First-principles data

Task: estimate the MACE-MPA-0 (machine-learned potential) result for LuTaN2O (space group Fmm2).
Answer: cell volume V (Z = 8) 528.4 Å³